First-principles data

With r2SCAN, we obtain for Ba3Te4O11 (space group P-1) an elastic constant C11 of 55.5 GPa, an elastic constant C12 of 25.8 GPa, an elastic constant C13 of 23.4 GPa, an elastic constant C22 of 54.0 GPa, an elastic constant C23 of 11.5 GPa and an elastic constant C33 of 75.7 GPa.
With r2SCAN, we obtain for Cr2Rh3Ir4 (space group C2/m, monoclinic) an elastic constant C46 of -1.7 GPa.
With r2SCAN, we obtain for Mn2AuSe4 (space group Fd-3m, cubic) an elastic constant C11 of 81.0 GPa, an elastic constant C12 of 66.1 GPa and an elastic constant C44 of 23.1 GPa.
With r2SCAN, we obtain for Ti6AuIn (space group Pm-3) an elastic constant C11 of 237 GPa, an elastic constant C12 of 69.2 GPa and an elastic constant C44 of 65.0 GPa.
Calculations on Rb4Nb2OS10 (space group Pca2_1, orthorhombic) with r2SCAN+rVV10 yield an elastic constant C11 of 35.5 GPa, an elastic constant C12 of 16.9 GPa, an elastic constant C13 of 13.9 GPa, an elastic constant C22 of 33.2 GPa, an elastic constant C23 of 13.1 GPa and an elastic constant C33 of 29.8 GPa.
Calculations on sodium germanate (space group Cmc2_1, orthorhombic) with r2SCAN yield an elastic constant C11 of 118 GPa, an elastic constant C12 of 54.8 GPa, an elastic constant C13 of 34.3 GPa, an elastic constant C22 of 98.3 GPa, an elastic constant C23 of 37.4 GPa and an elastic constant C33 of 88.0 GPa.
With r2SCAN+rVV10, we obtain for LaThN2I (space group P2_1/m, monoclinic) an elastic constant C44 of 62.2 GPa, an elastic constant C55 of 22.4 GPa, an elastic constant C66 of 5.5 GPa, an elastic constant C15 of -5.3 GPa, an elastic constant C25 of -5.1 GPa and an elastic constant C35 of -11.0 GPa.
With r2SCAN, we obtain for MgPdPtCu (space group Pmmm, orthorhombic) an elastic constant C44 of 76.5 GPa, an elastic constant C55 of 89.4 GPa and an elastic constant C66 of 87.8 GPa.
With r2SCAN, we obtain for Y2Ru3Ge5 (space group Ibam, orthorhombic) an elastic constant C11 of 267 GPa, an elastic constant C12 of 98.9 GPa, an elastic constant C13 of 79.2 GPa, an elastic constant C22 of 268 GPa, an elastic constant C23 of 101 GPa and an elastic constant C33 of 237 GPa.
With r2SCAN, we obtain for Ni3Pt2Si2 (space group C2/m, monoclinic) an elastic constant C11 of 345 GPa, an elastic constant C12 of 207 GPa, an elastic constant C13 of 177 GPa, an elastic constant C22 of 328 GPa, an elastic constant C23 of 165 GPa and an elastic constant C33 of 274 GPa.
With r2SCAN+rVV10, we obtain for Sr2SeS (space group R-3m, rhombohedral) an elastic constant C11 of 92.1 GPa, an elastic constant C12 of 25.2 GPa, an elastic constant C13 of 33.7 GPa, an elastic constant C33 of 83.7 GPa, an elastic constant C44 of 42.2 GPa and an elastic constant C14 of 12.0 GPa.
Calculations on Bi4Al7CrO18 (space group P2, monoclinic) with r2SCAN+U yield an elastic constant C46 of 1.5 GPa.
With r2SCAN, we obtain for Ag4ZnAl7 (space group P-3m1, trigonal) an elastic constant C11 of 128 GPa, an elastic constant C12 of 72.9 GPa, an elastic constant C13 of 76.9 GPa, an elastic constant C33 of 181 GPa, an elastic constant C44 of 50.3 GPa and an elastic constant C14 of -5.6 GPa.
With r2SCAN, we obtain for Sc2CuZn (space group P4/mmm, tetragonal) an elastic constant C11 of 132 GPa, an elastic constant C12 of 69.0 GPa, an elastic constant C13 of 67.4 GPa, an elastic constant C33 of 127 GPa, an elastic constant C44 of 63.8 GPa and an elastic constant C66 of 65.0 GPa.
Calculations on Bi4CoS7 (space group C2/m, monoclinic) with r2SCAN yield an elastic constant C11 of 58.8 GPa, an elastic constant C12 of 31.9 GPa, an elastic constant C13 of 23.7 GPa, an elastic constant C22 of 96.6 GPa, an elastic constant C23 of 15.4 GPa and an elastic constant C33 of 58.3 GPa.
With r2SCAN+rVV10, we obtain for C20H22B2N2O14 (space group P-1, triclinic) an elastic constant C24 of 2.1 GPa, an elastic constant C25 of 1.4 GPa, an elastic constant C26 of -6.8 GPa, an elastic constant C34 of 5.1 GPa, an elastic constant C35 of 34.4 GPa and an elastic constant C36 of -0.5 GPa.
Calculations on LuTiO3 perovskite with r2SCAN+U yield an elastic constant C11 of 346 GPa, an elastic constant C12 of 167 GPa, an elastic constant C13 of 159 GPa, an elastic constant C22 of 242 GPa, an elastic constant C23 of 105 GPa and an elastic constant C33 of 306 GPa.
With r2SCAN+rVV10, we obtain for CHKN4O (space group P2_1/c, monoclinic) an elastic constant C11 of 24.0 GPa, an elastic constant C12 of 8.3 GPa, an elastic constant C13 of 26.8 GPa, an elastic constant C22 of 39.3 GPa, an elastic constant C23 of 11.8 GPa and an elastic constant C33 of 44.0 GPa.
With r2SCAN, we obtain for In5Ga2 (space group P-1, triclinic) an elastic constant C45 of 0.1 GPa, an elastic constant C46 of 0.3 GPa and an elastic constant C56 of -0.9 GPa.
With r2SCAN, we obtain for lithium fluoride an elastic constant C11 of 139 GPa, an elastic constant C12 of 46.9 GPa and an elastic constant C44 of 67.3 GPa. Experimentally, LiF (Fm-3m) has a C11 of 112 GPa (cubic, single crystal, 298 K), a C12 of 42 GPa (rock-salt, single crystal, 293 K) and a C44 of 63.5 GPa (NaCl structure, single crystal, 298 K, adiabatic, ultrasonic).
With r2SCAN+rVV10, we obtain for ZnIn2TeSe3 (space group P1, triclinic) an elastic constant C11 of 50.8 GPa, an elastic constant C12 of 31.3 GPa, an elastic constant C13 of 28.4 GPa, an elastic constant C22 of 52.0 GPa, an elastic constant C23 of 28.4 GPa and an elastic constant C33 of 52.1 GPa.
With r2SCAN, we obtain for RhPt7 (space group Fm-3m) an elastic constant C11 of 330 GPa, an elastic constant C12 of 219 GPa and an elastic constant C44 of 97.6 GPa.
Calculations on Sr2CuAl (space group Amm2, orthorhombic) with r2SCAN yield an elastic constant C11 of 54.7 GPa, an elastic constant C12 of 17.1 GPa, an elastic constant C13 of 17.6 GPa, an elastic constant C22 of 51.6 GPa, an elastic constant C23 of 25.5 GPa and an elastic constant C33 of 43.4 GPa.
Calculations on Cu4NiSi2S7 (space group P1, triclinic) with r2SCAN yield an elastic constant C11 of 123 GPa, an elastic constant C12 of 71.3 GPa, an elastic constant C13 of 74.2 GPa, an elastic constant C22 of 137 GPa, an elastic constant C23 of 53.2 GPa and an elastic constant C33 of 139 GPa.